DFT-r2SCAN run on α-tribasic sodium phosphate, T = 300 K finished: lattice thermal conductivity along the a axis within a single 100 nm grain = 1.0 W m⁻¹ K⁻¹, κ_L along b in a single 100 nm grain = 1.0 W m⁻¹ K⁻¹, grain-interior phonon thermal conductivity parallel to c at 100 nm grain size = 0.96 W m⁻¹ K⁻¹
WC+SOC run on PtRuTi (P6_3/mmc) finished: mean density of states in a window of roughly ±0.2 eV centred on E_F = 0.600 states/eV per atom
r2SCAN+U+rVV10 run on PuFe2I8 (C2/m) finished: calculated smallest direct band-gap energy E_g,dir = 0.41 eV
DFT-PBEsol run on NbFeTe2 (Pmna) (remark: the magnetic order is undecided) finished: maximum local magnetic moment = 1.68 μB, saturation magnetic polarisation J_s = 0.22 T, absolute spin polarisation at the Fermi level = 0.00 %, energy of the lowest non-ferromagnetic order relative to the ferromagnetic state = 3 meV per magnetic atom
PET-OMat-S+D3(BJ) (machine-learned potential) run on Al3Ga5Se7S (P3m1) finished: E_f = -0.6 eV per atom
r2SCAN + SOC run on InGeTe3 (R-3) (remark: The undoped crystal's own electrons and holes change the coefficient by 10 μV/K or more up to 10¹⁹ per cm³ at 900 K, and the second set's often at heavier doping and lower temperature too. Those values hang on the gap, and on giving electrons and holes the same relaxation time. r2SCAN usually makes a gap too narrow. HSE06 gives these bands a gap of 0.95 eV) finished: Seebeck coefficient at zero doping and 600 K with 1/τ(E) ∝ DOS(E) = 21 uV/K, Seebeck coefficient at zero doping and 900 K with 1/τ(E) ∝ DOS(E) = -70 uV/K
DFT-r2SCAN run on PtNi3Fe2 (C2/m) finished: Fermi-level density of states g(E_F) in the presence of SOC = 0.73 per eV per atom, cohesive energy with SOC = 4.81 eV per atom
SCAN run on ThO2 (Fm-3m) finished: elastic modulus C33 = 376 GPa, elastic modulus C44 = 79.9 GPa, elastic modulus C66 = 79.9 GPa; vs expt.: C44 = 79.43 GPa (single crystal)